Crystal; Space group; Theory; Result
tetragonal intermetallic HfZrGa2; I-4m2; PBEsol; "cell volume V 294.7 Å³; number of formula units Z 4"
cubic Cs2WBr6 (cesium hexabromotungstate(IV)); Fm-3m; r²SCAN; cell volume V (36 atoms) 1249 Å³